Within HSE06, Bi3 Cs1 Se5 [Pnma] is found to have an energy of formation of -0.6 eV/atom.
Fe2Pd9Ni [P4/mmm] was studied in r2SCAN, where its lattice constant a equals 3.853 Å and its lattice constant c equals 11.56 Å.
LaFeCoAs2 [I-4m2] was studied in r2SCAN, where its largest spin moment within a sphere equals 2.46 μB.
Within r2SCAN, CaIn2O4 [Fd-3m] is found to have a field gradient's asymmetry (O) of 0.00, a quadrupole coupling size (O) of 2.24 MHz and a highest NQR line (O) of 0.673 MHz.